C10H6Cu3N16O4 in P21/c; r2SCAN+rVV10; formation energy relative to the convex hull 362 meV/atom; atomisation energy per atom 4.89 eV per atom; crystal density 2.38 g cm⁻³
Rb3Bi2ScS6 in C2/m; r2SCAN+rVV10; formation energy relative to the convex hull 4 meV/atom; atomisation energy per atom 3.82 eV per atom; crystal density 4.69 g cm⁻³; SOC-corrected formation energy -1.234 eV per atom
Na₃V₅O₁₄ in P31m; r2SCAN; formation energy relative to the convex hull 51 meV/atom; atomisation energy per atom 5.47 eV per atom; crystal density 2.96 g cm⁻³
NaPuCl₄ in P4/mmm; r2SCAN+rVV10; formation energy relative to the convex hull 37 meV/atom; atomisation energy per atom 4.04 eV per atom; crystal density 4.55 g cm⁻³
CsTl₃U₂Te₆ in C2/m; r2SCAN+rVV10; formation energy relative to the convex hull 57 meV/atom; atomisation energy per atom 3.68 eV per atom; crystal density 7.23 g cm⁻³; SOC-corrected formation energy -0.747 eV per atom
DyMoB₄ in Pbam; r2SCAN (remark: 4f levels left out); formation energy relative to the convex hull 0.0 meV/atom; crystal density 7.92 g cm⁻³
K₅IBr₄ in I4/mmm; r2SCAN+rVV10; formation energy relative to the convex hull 11 meV/atom; atomisation energy per atom 3.11 eV per atom; crystal density 2.90 g cm⁻³; SOC-corrected formation energy -1.906 eV per atom
BaBe₂MnF₈ in C2/m; r2SCAN+U; formation energy relative to the convex hull 36 meV/atom; crystal density 3.56 g cm⁻³
MgZnS₂ in Pmc2₁; r2SCAN; formation energy relative to the convex hull 26 meV/atom; atomisation energy per atom 3.58 eV per atom; crystal density 3.02 g cm⁻³
beta-cristobalite SiO₂ in Fd-3m; r2SCAN; formation energy relative to the convex hull 25 meV/atom; atomisation energy per atom 6.45 eV per atom; crystal density 1.97 g cm⁻³; vs lab value: density 2.21 g/cm³ (β-cristobalite (high cristobalite), high-temperature phase, temperature not clearly stated); SiO2 (α): cohesive energy 1851 kJ/mol (0 K, from formation enthalpies)
FeSeS in P2₁/c; r2SCAN; formation energy relative to the convex hull 27 meV/atom; atomisation energy per atom 3.78 eV per atom; crystal density 6.18 g cm⁻³
Ag₂Mn₂Fe(PO₄)₃ in C2; r2SCAN+U; formation energy relative to the convex hull 0.0 meV/atom; crystal density 4.81 g cm⁻³
Li₂Fe₄O₃F₈ in P-1; r2SCAN+U; formation energy relative to the convex hull 52 meV/atom; crystal density 3.70 g cm⁻³
NaTcCl₄ in P-1; r2SCAN+rVV10; formation energy relative to the convex hull 45 meV/atom; atomisation energy per atom 3.53 eV per atom; crystal density 3.11 g cm⁻³
EuHf(SO₄)₃ in R3c; r2SCAN; formation energy relative to the convex hull 18 meV/atom; atomisation energy per atom 5.18 eV per atom; crystal density 3.69 g cm⁻³; SOC-corrected formation energy -2.146 eV per atom
BaCuCrF₇ in C2; r2SCAN+U; formation energy relative to the convex hull 2 meV/atom; crystal density 4.93 g cm⁻³